Computed values

Crystal  Space group  Functional  Result
rhombohedral cesium germanium bromide  #160  LAK  unit cell volume (hexagonal axes) 564.3 Å³; number of formula units Z 3
Ca₂O₆SbV  #14  PBE  unit cell volume 241.5 Å³; number of formula units Z 2